First-principles data

tetragonal Ga$_2$AlAs$_3$ in I$\bar{4}$m2 / GFN1-xTB (tight binding) / unit cell volume (Z = 2) 278.7 Å³
rock-salt PbTe / DFT (PBEsol) / conventional cell volume 265.7 Å³ / number of atoms in the cell 8
tetragonal LiCaBN$_2$ in I$\bar{4}$m2 / N12 / conventional cell volume 157.1 Å³ / number of formula units Z 2
GeTcO4 in P21/c / r2SCAN meta-GGA / volume of the conventional unit cell 242.6 Å³ / number of formula units Z 4
tetragonal MgLa$_2$Rh$_3$Ga$_4$ in P$\bar{4}$m2 / DFT (PBEsol) / volume of the unit cell (10 atoms) 190.6 Å³
tetragonal ordered AlP$_{0.25}$As$_{0.5}$Sb$_{0.25}$ in I$\bar{4}$2m / r²SCAN+SOC / volume of the conventional unit cell 379.7 Å³ / number of atoms in the cell 16 / volume per atom 23.73 Å³
orthorhombic HoCoO$_3$ / optB86b-vdW / volume of the unit cell (20 atoms) 203.4 Å³ / volume per atom 10.17 Å³
tetragonal Mn$_2$IrGe in I4/mmm / r2SCAN meta-GGA / unit cell volume 113.2 Å³ / number of atoms in the cell 8